Calculated properties

We ran the RPA on a reaction (on r2SCAN's orbitals) on Y₂SiSe (space group No. 141) and found that its RPA energy released on O₂ uptake is 11.54 eV per molecule.